According to r²SCAN with HSE06 band edges, orthorhombic Ga5P3Se3 in Pmm2 has a p type limit above valence band of -0.12 eV and a n type limit below conduction band of 0.22 eV.

At the r²SCAN+rVV10 with HSE06 band edges level, monoclinic NaBr·2H2O in P21/c (remark: only lower bounds) shows a p type limit above valence band of 0.84 eV.